DFT results

r2SCAN run on SrMgCu10 [Pmmm, No. 47] finished: elastic constant (C44) = 37.7 GPa, elastic constant (C55) = 40.0 GPa, elastic constant (C66) = 46.8 GPa
PET-OMat-S (machine-learned potential) run on rock-salt ZrC [Fm-3m], Sc substituting for Zr, 1 in 16 finished: substitution energy = 1.03 eV
r2SCAN run on Ca3Ni4Al4 [I-43m, No. 217] finished: interband ε2 (0.5 eV) = 96, interband ε2 (0.75 eV) = 73, interband ε2 (1 eV) = 37, interband ε2 (1.25 eV) = 26, interband ε2 (1.5 eV) = 19, interband ε2 (2 eV) = 11
r2SCAN run on ZrNbCr [Imma, No. 74] (remark: With all its spins parallel, the crystal lies 131 meV per spin above this order in r2SCAN, which is far less than in the model. So its spins don't follow the model, and none of these values can be relied on) finished: mean spins with what they induce (Cr) = 1.49 μB
r2SCAN + spin-orbit coupling run on β-NH4CH2O2N finished: r2SCAN gap with the coupling = 5.65 eV
PBE0 run on monoclinic HfO2, (Al(Hf)–Mg(Hf)) defect complex finished: binding energy (positive if they attract) (Al_Hf(-1) + Mg_Hf(-2) → Al_Hf–Mg_Hf(-3)) = -0.18 eV
r2SCAN+rVV10 run on SrB2Se4 [R-3, No. 148] finished: energy above hull = 53 meV/atom, cohesive energy = 4.39 eV/atom, density = 3.98 g/cm³
PET-MAD-S 1.6 (machine-learned potential) run on Sn3SeTe2 [C2/m] finished: volume = 30.8 Å³ per atom
r2SCAN and r2SCAN+rVV10 run on NaBrO2·3H2O [P-1, No. 2] finished: highest polar longitudinal frequency = 3579 cm-1
r2SCAN+rVV10 run on Fm-3m Na2S(110) on F-43m BeSe(110) finished: work of separation = 0.584 J/m², shortest distance across = 1.94 Å, interface dipole = -1.90 eV
r2SCAN run on VW4Ir5 [P4/mmm, No. 123] finished: sizes of spin moments (with spin-orbit coupling, V) = 0.42 μB
r2SCAN run on Sc4CoSb [C2/c, No. 15], Mössbauer hyperfine parameters of 121Sb finished: isomer shift against InSb (Sb) = 1.57 mm/s
DD-RSH-CAM run on C18Br6 [Fdd2], at 1.5 GPa finished: calculated smallest direct gap = 2.277 eV
r2SCAN+U run on Ag2Ni3(HPO4)(PO4)2 [Ima2, No. 46] finished: energy above hull = 42 meV/atom, density = 4.92 g/cm³
r2SCAN run on GaSb with a HfxSi1−xO2 (x = 0.6) overlayer (remark: a learned potential made the glass; this method failed its lab check) finished: insulator density = 5.675 g/cm³, insulator's optical permittivity = 3.046
r2SCAN run on Al5P2AsSb2 [Imm2, No. 44] finished: calculated band gap = 1.21 eV
MACE-MPA-0 (machine-learned potential) run on Hf3Si3N8 [R-3m, No. 166] finished: lowest optical phonon at the zone centre (negative if imaginary) = 93.76 cm⁻¹
r2SCAN run on Ta7Mo [R-3m, No. 166] finished: interband ε2 (3 eV) = 17, interband ε2 (5 eV) = 15
r2SCAN run on MgCo2Al3 [P4/mmm, No. 123] finished: interband ε2 (0.5 eV) = 47, interband ε2 (0.75 eV) = 26, interband ε2 (1 eV) = 20, interband ε2 (1.25 eV) = 25, interband ε2 (1.5 eV) = 24, interband ε2 (2 eV) = 22
HSE06 run on Sr4Ta2O9 [P63/m, No. 176], Li(Sr) center, Wyckoff 4f, x = 1/3, y = 2/3, z = 0.14 finished: transition level above valence band (+1/-1) = 1.20 eV, transition level below conduction band (+1/-1) = 4.69 eV
HSE06 run on K3MnCrO8 [R3m, No. 160], Mn(i) center (remark: further charges may be stable) finished: transition level above valence band (+2/+1) = 1.10 eV, transition level below conduction band (+2/+1) = 0.95 eV
HSE06 + spin-orbit coupling run on ReO3-type UO3, conduction electrons finished: highest power factor over relaxation time (300 K) = 35 ×10¹⁰ W/(m K² s), highest power factor over relaxation time (600 K) = 61 ×10¹⁰ W/(m K² s), highest power factor over relaxation time (900 K) = 75 ×10¹⁰ W/(m K² s)
PBEsol run on Ga2AlPAs2 [Imm2], -3% biaxial strain in the (010) plane (remark: without LO-TO splitting) finished: top optical phonon = 432 cm⁻¹
r2SCAN+rVV10 with HSE06 band edges run on V2O3(SeO3)2 [P21/c, No. 14], Li(i) center, under the most favorable growth conditions for the defect (remark: further charges may be stable) finished: formation energy with Fermi level at valence band top (charge +1) = -2.31 eV, formation energy with Fermi level at valence band top (charge 0) = 0.20 eV
r2SCAN+rVV10 run on Gd(OH)2Br [P21/m] finished: mean Bader basin volume (Gd) = 14.7 Å³, mean Bader basin volume (O) = 13.2 Å³, mean Bader basin volume (H) = 2.2 Å³, mean Bader basin volume (Br) = 30.4 Å³
r2SCAN+rVV10 run on La8Si3Te4S [R-3m, No. 166] finished: interband ε2 (3 eV) = 8.4, interband ε2 (5 eV) = 8.3
PBEsol run on InBN2 [P-4m2] finished: hole mass (harmonic mean over directions) = 0.301 m_e, shear modulus (Hill average) = 114.0 GPa, Young's modulus (Hill average) = 291.4 GPa, elastic constant C11 = 398.4 GPa, elastic constant C12 = 72.90 GPa
r2SCAN run on Lu3O4At [P4/mmm, No. 123] finished: onset of strong absorption (10 per μm) = 3.691 eV, reflectance at 589 nm = 16.52 %, refractive index at 589 nm = 2.370, extinction coefficient at 589 nm = 0.001, refractive index at 193 nm = 2.345, extinction coefficient at 193 nm = 0.986
r2SCAN+U run on MgNiP2O7 [C2, No. 5] finished: shear modulus = 68 GPa, Young's modulus = 176 GPa
HSE06 run on Nd3Tb(PO4)4 [Cm, No. 8] (remark: 4f levels left out) finished: calculated band gap = 7.42 eV
r2SCAN+rVV10 run on CsNb3O6 [Cm, No. 8], (131) surface finished: surface energy = 0.70 J/m²
r2SCAN + spin-orbit coupling run on CoPd6Ag [P4/mmm, No. 123] finished: orbital moments (spins along c, Co) = 0.086 μB, orbital moments (spins along a, Co) = 0.079 μB